Crystal & Space group & Method & Volume [A^3/atom] \\
\hline
Li2SrUF8 & I-4 & r2SCAN+U & 13.2 \\
CsTl2AgBr4 & Cmcm & r2SCAN+rVV10 & 36.4 \\